We ran r2SCAN+rVV10 with HSE06 band edges on F on Br's site in RbAuBr4 (space group P21/c) (site 4e at 0.11 0.01 0.38) and found that its ZPL energy for electron capture by the +1 charge state is 2.02 eV, its Franck–Condon relaxation energy on electron trapping by the +1 charge state is 0.54 eV, its mean phonon energy E$_{ph}$ for capture of an electron by the +1 charge state is 13 meV, its Huang–Rhys factor (lower bound) for electron capture in the +1 charge state is 41.1, its classical CC-diagram barrier to nonradiative electron trapping by a defect of charge +1 is 1.04 eV and its emission peak energy for radiative electron capture in charge state +1 is 1.49 eV.

When Cl$_\text{S}$ in Ba$_3$S$_2$Se$_5$Th (space group Imm2, orthorhombic) is calculated with r2SCAN+rVV10 with HSE06 band edges, the ZPL energy for electron capture by the 0 charge state is 1.62 eV, the Franck–Condon relaxation energy on electron trapping by the 0 charge state is 0.63 eV, the mean phonon energy E$_{ph}$ for capture of an electron by the 0 charge state is 21 meV, the Huang–Rhys factor (lower bound) for electron capture in the 0 charge state is 30.1, the classical CC-diagram barrier to nonradiative electron trapping by a defect of charge 0 is 0.39 eV and the emission peak energy for radiative electron capture in charge state 0 is 0.99 eV.

When V$_\text{Se}$ in Ba$_2$BiInSe$_5$ (space group Cmc2$_1$, orthorhombic) (position 4a, x/a = 0, y/b = 0.5, z/c = 0.91) is calculated with r2SCAN+rVV10 with HSE06 band edges (remark: further charges may be stable), the zero-phonon energy for hole capture at a centre of charge +1 is 1.09 eV and the classical NMP hole-capture barrier (initial charge state +1) is 0.00 eV.

When Be$_\text{B}$ in Al$_3$B$_4$HoO$_{12}$ (space group R32, rhombohedral) (at (0.44, 0, 0.5) on a 9e lattice site) is calculated with r2SCAN with HSE06 band edges (remark: further charges may be stable), the ZPL energy for electron capture by the 0 charge state is 5.76 eV, the Franck–Condon relaxation energy on electron trapping by the 0 charge state is 1.38 eV, the mean phonon energy E$_{ph}$ for capture of an electron by the 0 charge state is 89 meV, the Huang–Rhys factor (lower bound) for electron capture in the 0 charge state is 15.5, the classical CC-diagram barrier to nonradiative electron trapping by a defect of charge 0 is 3.45 eV and the emission peak energy for radiative electron capture in charge state 0 is 4.37 eV.